## cubic Cs2NaNF6 [Fm-3m, no. 225]
WC results
unit cell volume (Z = 4): 621.9 Å³

## trigonal zinc(II) selenide [P-3m1, no. 164]
r2SCAN+rVV10 results
volume of the unit cell (4 atoms): 92.12 Å³

## tetragonal tantalum digermanide [I4/mmm, no. 139]
r2SCAN+rVV10 results
cell volume (Z = 2): 95.70 Å³
volume per atom: 15.95 Å³

## monoclinic AgSbS16F6 [C2/c, no. 15]
r2SCAN+D3(BJ)-ATM results
unit cell volume: 2076 Å³
number of atoms in the cell: 96

## triclinic Lu2B4O9 [P-1, no. 2]
HSE06 hybrid DFT results
unit cell volume: 268.2 Å³
number of formula units Z: 2

## trigonal RbGaSbH [P3m1, no. 156]
HSE06 hybrid DFT results
unit cell volume (4 atoms): 106.7 Å³

## cubic RhCo3 [Pm-3m, no. 221]
PET-OMat-S (machine-learned potential) results
volume of the unit cell (4 atoms): 47.50 Å³

## hexagonal lithium telluride [P6_3/mmc, no. 194]
r2SCAN+D4 results
cell volume (6 atoms): 137.2 Å³
volume per atom: 22.87 Å³

## monoclinic Cs2HfBr2I4 [C2/m, no. 12]
HSE06 hybrid DFT results
unit-cell volume: 805.5 Å³
number of atoms in the cell: 18
volume per atom: 44.75 Å³

## CuMgMo2N3 [P-6m2]
r2SCAN meta-GGA results
volume of the conventional unit cell (14 atoms): 151.1 Å³

## rhombohedral lanthanum aluminum oxide [R-3c, no. 167]
PET-OMat-S (machine-learned potential) results
unit cell volume (hexagonal axes): 334.2 Å³
number of atoms in the cell: 30

## monoclinic Pd4Ni4Sn3Ge [Cm, no. 8]
DFT (PBEsol) results
unit-cell volume: 356.7 Å³
number of atoms in the cell: 24
volume per atom: 14.86 Å³

## alpha′-P4Se3 [Pnma]
r2SCAN+rVV10 results
volume of the unit cell (56 atoms): 1489 Å³

## NaGaTe2 [I4/mcm]
HSE06 hybrid DFT results
volume of the unit cell: 464.5 Å³
number of formula units Z: 4

## orthorhombic Sr2Au3Bi [Fmmm, no. 69]
r2SCAN meta-GGA results
unit cell volume: 1332 Å³
number of formula units Z: 8

## skutterudite LaOs4Sb12
r2SCANh results
volume of the conventional unit cell: 813.6 Å³
number of formula units Z: 2
volume per atom: 23.93 Å³